[DFT-r2SCAN] hexagonal niobium manganese silicide NbMnSi (P-62m): average linear CTE at 1000 K = 8.9 ppm/°C, average linear CTE at 1300 K = 9.0 ppm/°C
[r2SCAN+rVV10] wurtzite InSb (P6_3mc): average linear CTE at 1000 K = 5.4 ppm/°C, average linear CTE at 1300 K = 5.4 ppm/°C
[DFT-r2SCAN] cubic scandium aluminum oxide Sc6Al2O (Fm-3m): average linear CTE at 1000 K = 12.4 ppm/°C, average linear CTE at 1300 K = 12.5 ppm/°C
[DFT-r2SCAN] V3S4 (P63/m): average linear CTE at 100 K = 5.7 ppm/°C, average linear CTE at 200 K = 10.4 ppm/°C, average linear CTE at room temperature = 12.0 ppm/°C, average linear CTE at 400 K = 12.7 ppm/°C, average linear CTE at 500 K = 13.1 ppm/°C, average linear CTE at 700 K = 13.5 ppm/°C
[r2SCAN+U] trigonal barium nickel niobium oxide Ba3NiNb2O9 (P-3m1): average linear CTE at 100 K = 5.8 ppm/°C, average linear CTE at 200 K = 8.8 ppm/°C, average linear CTE at room temperature = 10.1 ppm/°C, average linear CTE at 400 K = 10.7 ppm/°C, average linear CTE at 500 K = 11.0 ppm/°C, average linear CTE at 700 K = 11.4 ppm/°C
[r2SCAN+rVV10] CdI2-type HfSe2: average linear CTE at 100 K = 10.5 ppm/°C, average linear CTE at 200 K = 12.4 ppm/°C, average linear CTE at room temperature = 12.9 ppm/°C, average linear CTE at 400 K = 13.1 ppm/°C, average linear CTE at 500 K = 13.1 ppm/°C, average linear CTE at 700 K = 13.2 ppm/°C
[r2SCAN+U] trigonal gallium vanadium oxide Ga4V2O9 (P-3c1): average linear CTE at 1000 K = 8.6 ppm/°C, average linear CTE at 1300 K = 8.8 ppm/°C
[DFT-r2SCAN] Ga2(SeO4)3 (R-3): average linear CTE at 100 K = 2.4 ppm/°C, average linear CTE at 200 K = 5.7 ppm/°C, average linear CTE at room temperature = 7.3 ppm/°C, average linear CTE at 400 K = 8.2 ppm/°C, average linear CTE at 500 K = 8.7 ppm/°C, average linear CTE at 700 K = 9.3 ppm/°C
[DFT-r2SCAN] hexagonal hafnium sulfide Hf2S (P6_3/mmc): average linear CTE at 100 K = 4.2 ppm/°C, average linear CTE at 200 K = 6.2 ppm/°C, average linear CTE at room temperature = 6.8 ppm/°C, average linear CTE at 400 K = 7.0 ppm/°C, average linear CTE at 500 K = 7.1 ppm/°C, average linear CTE at 700 K = 7.3 ppm/°C